{"compound": "rhombohedral ordered PbSe₀.₈Te₀.₂", "space_group": "R-3m", "system": "2 GPa", "method": "HISS", "theoretical band gap [eV]": 0.81}
{"compound": "wurtzite AlSb", "space_group": "P63mc", "method": "r2SCAN+rVV10", "theoretical band gap [eV]": 1.39, "expt.": "AlSb (F-43m): band gap 1.6 eV (300 K)"}